Simulation summary

formula  space group  case  theory  remark  pair interaction energy E_int (negative values indicate attraction) [eV]
Pt5Se7STe2  P1  middle pair  HSE06+D3(BJ)  doubtful: it includes the strain energy of another functional's geometry  0.007